Calculated properties

formula  symmetry  case  functional  remark  result
scheelite-type SrMoO4  -  missing Mo atom (v_Mo), at the defect's most favorable μ limit  r2SCAN with HSE06 band edges  -  formation energy with Fermi level at valence band top (charge -6) 28.98 eV
Ca3 Ge1 O9 Si2  P-1  -  r²SCAN  -  electron Frohlich coupling 2.37; electron polaron binding 161 meV; electron polaron mass 0.82 m_e; hole Frohlich coupling 8.29; mean longitudinal polar phonon 66 meV
Ba3 C3 Ir1 N3  P6_3/m  -  r²SCAN  -  mean Bader charge (Ba) 1.47 e; mean Bader charge (Ir) -0.37 e; mean Bader charge (C) 0.31 e; mean Bader charge (N) -1.65 e
Ba1 F8 Pd2  C2/m  -  HSE06  -  sizes of the largest moments within atomic spheres (Pd) 0.61 μB
MoTe0.733Se1.267  P6_3/mmc  random solid solution  r2SCAN+rVV10  -  mean nearest neighbour distances (Mo–Se) 2.54 Å; mean nearest neighbour distances (Mo–Te) 2.71 Å
amorphous Ta0.6Al0.4O2.1 deposited on GaN  -  -  r2SCAN with hybrid band edges  a learned potential made the glass  hole barrier 1.421 eV
Ca1 O6 Pd3  Cmmm  temperature: 300  Boltzmann equation in r2SCAN  -  mean lattice thermal conductivity at 300 K by the Boltzmann equation in r2SCAN 40.46 W/(m K); lattice thermal conductivity in its worst direction at 300 K by the Boltzmann equation in r2SCAN 35.06 W/(m K); ratio of the best direction's lattice thermal conductivity to the worst's at 300 K by the Boltzmann equation in r2SCAN 1.27; mean width of the phonons, as a share of their frequency, at 300 K by the Boltzmann equation in r2SCAN 0.60 %; share of the lattice thermal conductivity that is tunnelling between modes at 300 K by the Boltzmann equation in r2SCAN 0.52 %
K2 Mg1 O6 Se2  R-3m  -  r²SCAN  -  isochoric specific heat at 298 K 0.609 J/(g K)
Ag1 Ba1 Cu1 S2  Cmme  -  r²SCAN  -  energy above hull 37 meV/atom; cohesive energy 4.01 eV/atom; density 5.62 g/cm³
MnGa2Se4  I-4  (001) surface, ending in half a plane of Ga over 2 Se, from the bulk band edges  HSE06  -  surface ionization energy 6.24 eV
Li4 P2 Zn1  R-3m  -  r²SCAN  -  density 2.045 g/cm³; mean distance to the nearest neighbour 2.394 Å; lattice constant a 4.351 Å; lattice constant c 23.04 Å; mean distance from the Zn site to its 2 nearest neighbours 2.191 Å
Ir4 Mn1 V3  Cmmm  -  optPBE-vdW  doubtful  net magnetic moment 0.07 μB/atom
F7 Rb3 U1  Cm  -  r2SCAN+U  -  mean Bader charge (Rb) 0.91 e; mean Bader charge (U) 2.86 e; mean Bader charge (F) -0.80 e
Br2 F1 Np1  R3m  -  r2SCAN+rVV10 shifted to the HSE06 gap  -  onset of direct absorption at 1 per μm 3.37 eV; calculated onset above band gap 0.10 eV; onset of direct absorption at 10 per μm 3.39 eV; direct absorption at 589 nm 0.00 per μm; efficiency of an ideal solar cell 0.5 μm thick by direct absorption 1.8 %
BaCaAu4Bi2  R-3m  -  r2SCAN+rVV10  -  mean Bader basin volume (Ba) 25.3 Å³; mean Bader basin volume (Ca) 12.5 Å³; mean Bader basin volume (Au) 27.0 Å³; mean Bader basin volume (Bi) 27.0 Å³
Ca1 Cl1 H1 O1  P6_3mc  S incorporated on the Cl sublattice (S_Cl)  r2SCAN with HSE06 band edges  further charges may be stable  unpaired electrons (charge +3) 0.00; unpaired electrons (charge +1) 0.00; unpaired electrons (charge 0) 1; unpaired electrons (charge -1) 0.00
Ta2VO6  P42/mnm  +3% biaxial strain in the (001) plane  WC  not the ground state  largest spin moment on one atom 1.981 μB
T′-La2CuO4  -  sheared by +3.6% between the [001] and [110] axes  mBEEF  -  density of states within about 0.2 eV of the Fermi level 0.108 states/eV per atom; energy relative to the unstrained cell 2.248 meV/atom; shear stress 1.429 GPa
Co1 Rh3 V2  Cmmm  -  r²SCAN  -  magnetisation 0.033 T; spin polarisation at Fermi level 47 %
PbSnO3  R-3  at 9 GPa  r²SCAN  -  lowest optical phonon at the zone centre (negative if imaginary) 98.82 cm⁻¹; mean electronic relative permittivity 4.944; long-wavelength refractive index (mean over directions) 2.223; birefringence (extraordinary less ordinary index) -0.024
Mg2 Pt1  I4/mcm  -  PBEsol + SOC  -  phonon energy below which half of the resistivity at 77 K lies 12 meV
Se2S  C2  electrons  r2SCAN + SOC  -  highest power factor over relaxation time (300 K) 10 ×10¹⁰ W/(m K² s); highest power factor over relaxation time (600 K) 37 ×10¹⁰ W/(m K² s); highest power factor over relaxation time (900 K) 65 ×10¹⁰ W/(m K² s)
tetragonal Pt2Si(100) deposited on cubic MgO(100)  -  -  r2SCAN+rVV10  -  shortest distance across 1.74 Å; interface dipole 1.71 eV
4H-SiC  -  vacancy-mediated O diffusion on the C sublattice, charge state +2  CCSD(T) embedded in RPA+  The region's orbitals weren't clearly set apart from the rest in both structures, so the two regions may not be alike; this method missed its lab check  migration barrier (within the (0 0 1) plane) 4.15 eV
S2 Se4 Sn2 Ti1  C2/m  -  HSE06+D3  -  mean spacing of the layers 6.216 Å
bilayer with W0.5Mo0.5Se2 on top of GaS  -  -  r2SCAN+rVV10 with HSE06 band edges  this method failed a lab check: barrier for holes  hole barrier from the lower sheet into the upper -1.375 eV
Pt2 S2 Sn1 Te4  C2/m  -  rVV10  -  formation energy -0.37 eV/atom
FeNi5Pt6  Immm  -  r²SCAN  -  plasma frequency 5.66 eV; rms Fermi velocity 4.23 ×10⁵ m/s; resistivity times mean free path 8.88 ×10⁻¹⁶ Ω m²; lowest plasma frequency 5.30 eV; highest plasma frequency 5.87 eV; resistivity times mean free path along best axis 8.38 ×10⁻¹⁶ Ω m²
O12 Ru4 Sr3  I4/mmm  -  r²SCAN  -  mean Bader charge (Sr) 1.64 e; mean Bader charge (Ru) 2.00 e; mean Bader charge (O) -1.07 e
Cl6 Cu2 K2 Li1  C2/m  -  r2SCAN+U+rVV10  -  quadrupole coupling size (Li) 0.069 MHz; highest NQR line (Li) 0.035 MHz; field gradient Vzz (Cu) -3.70 ×10²¹ V/m²; field gradient's asymmetry (Cu) 0.55; quadrupole coupling size (Cu) 19.7 MHz; highest NQR line (Cu) 10.3 MHz
Mo4 Ta1 W1  Cmmm  -  PET-OMat-S (machine-learned potential)  without LO-TO splitting  highest zone-center phonon frequency 266 cm-1
non-crystalline SnInSiOx (Sn:In:Si = 38:32:30)  -  -  r2SCAN+rVV10  a learned potential made the glass; this method failed its lab check; its conductivities tend to be low  Allen-Feldman thermal conductivity at 300 K 0.647 W/(m K); thermal diffusivity at 300 K 0.287 mm²/s